At the WC level, tetragonal LiYTe$_2$ (space group I4$_1$/amd, No. 141) shows a formation energy of -1.33 eV per atom.